Computed values

Calculations on interstitial O in ZrOS in P213 (in the growth that favours it most) with r2SCAN with HSE06 band edges yield an energy of formation for net charge +2 with the electron chemical potential at the VBM of 1.82 eV, an energy of formation for net charge +1 with the electron chemical potential at the VBM of 2.19 eV, an energy of formation for net charge 0 with the electron chemical potential at the VBM of 2.76 eV, an energy of formation for net charge -1 with the electron chemical potential at the VBM of 5.91 eV and an energy of formation for net charge -2 with the electron chemical potential at the VBM of 8.26 eV.
With r2SCAN with HSE06 band edges, we obtain for V_Ga in ordered In₀.₁₂₅Ga₀.₈₇₅N in Cm (2a site (0.09, 0, 0.67), in equilibrium with the host's decomposition products) (remark: further charges may be stable) an energy of formation for net charge -3 with the electron chemical potential at the VBM of 11.43 eV.